First-principles data

When Au6SrGe in #166 is calculated with r2SCAN, the volume of the conventional unit cell (hexagonal axes) is 529.6 Å³ and the number of formula units Z is 3.
We ran GAM on W5Sc in #10 and found that its volume of the conventional unit cell (Z = 1) is 98.62 Å³.
We ran MACE-MPA-0 (machine-learned potential) on NbW3Si2C6 in #156 and found that its volume of the conventional unit cell is 145.7 Å³ and its number of atoms in the cell is 12.
We ran r²SCAN+rVV10 on HfCs2O3 in #63 and found that its volume of the conventional unit cell (Z = 4) is 601.4 Å³ and its volume per atom is 25.06 Å³.
We ran r2SCAN on HfAg2GeO5 in #14 and found that its volume of the conventional unit cell is 1016 Å³, its number of atoms in the cell is 72 and its volume per atom is 14.11 Å³.
We ran BEEF-vdW on MnLiPO in #51 and found that its volume of the conventional unit cell is 106.0 Å³, its number of formula units Z is 2 and its volume per atom is 13.25 Å³.
When CaSr2Li2Na2Si2N6 in #8 is calculated with r2SCAN, the volume of the conventional unit cell is 398.4 Å³, the number of atoms in the cell is 30 and the volume per atom is 13.28 Å³.
When Ti5V7 in P-3m1 is calculated with MEAM (force field), the volume of the conventional unit cell (12 atoms) is 185.5 Å³ and the volume per atom is 15.46 Å³.
When Al6GaSb7 in #119 is calculated with r²SCAN+rVV10, the volume of the conventional unit cell is 814.7 Å³, the number of formula units Z is 2 and the volume per atom is 29.10 Å³.
When Ge2SSeTe2 in Imm2 is calculated with MACE-MPA-0 (machine-learned potential) (remark: doubtful: it relaxed to a cell whose proportions differ from the given one's by over 8%), the volume of the conventional unit cell (12 atoms) is 306.5 Å³.
We ran r2SCAN on Sr3Ba4IClF12 in #174 and found that its volume of the conventional unit cell (Z = 1) is 397.1 Å³.
When Pt12CrTi3 in #123 is calculated with r2SCAN, the volume of the conventional unit cell (16 atoms) is 240.5 Å³.